Computed values

Ni3Ti-type TiPd3
functional: HSE06+D3
unit cell volume (Z = 4): 223.4 Å³

Ni2GeSi in Pmm2
functional: PET-OMat-S (machine-learned potential)
unit-cell volume: 49.62 Å³
number of atoms in the cell: 4
volume per atom: 12.41 Å³